Nb₃Ti₄ (I4/mmm) | DFT (r2SCAN) | plasma frequency: 4.15 eV | rms Fermi velocity: 3.12 ×10⁵ m/s | resistivity times mean free path: 9.56 ×10⁻¹⁶ Ω m² | lowest plasma frequency: 2.10 eV | highest plasma frequency: 4.86 eV | resistivity times mean free path along best axis: 6.99 ×10⁻¹⁶ Ω m²